Computed values

[DFT-r2SCAN] RePtB (P-6m2): E_f = -0.27 eV per atom
[r²SCAN] WS2, doped with 10^19.5 cm⁻³ Nb, grown at 1100 °C with anion share 0.85 (remark: an upper limit): log₁₀ of the concentration of compensating charges in cm⁻³ = 12